Task: estimate the r2SCAN shifted to the HSE06 gap result for Tl2V8O21 [C2/m].
Answer: refractive index at long wavelengths 2.37, electronic permittivity 5.63, refractive index at 589 nm 2.55, birefringence at long wavelengths 0.127, birefringence at 589 nm 0.250 and onset of direct absorption at 1 per μm 2.57 eV

Task: estimate the HSE06 result for C3H6NO5PZn [P2_1/c].
Answer: calculated band gap 6.6 eV

Q: What does r²SCAN give for a (0001)-oriented surface of Pd9V2Ti [P-3m1]?
A: The surface energy is 1.6 J/m2.

Task: estimate the r²SCAN result for a (510)-oriented surface of monoclinic cobalt monogermanide [C2/m] (Ge-terminated, with Ge and 4 Co beneath).
Answer: tensile surface stress averaged over directions 1.9 N/m

Q: What does r²SCAN give for MnLa2Ge3 [Pmm2]?
A: The volume is 24 Å³/atom.

Task: estimate the r2SCAN+rVV10 result for TaB2(0001) deposited on Ta2GaC(0001).
Answer: work of separation 6.74 J/m², shortest distance across 3.01 Å and contact potential -0.17 eV

Task: estimate the r²SCAN result for the (11-20) surface of Sm3MnGaS7 [P63] (ending in Sm over SmS2, from the bulk band edges) (remark: 4f levels left out).
Answer: surface electron affinity 2.2 eV

Q: What does r²SCAN give for Zn3AuNa2 [R-3m]?
A: The colour CIELAB (L*) is 91, the colour CIELAB (a*) is 0.00, the colour CIELAB (b*) is 0.00 and the colour CIELAB (C*) is 0.00.